Calculated properties

## CoRhAl2 (Fm-3m)
phonons alone in PBEsol, at 300 K results
electron λ_mfp(300 K): 54.8 nm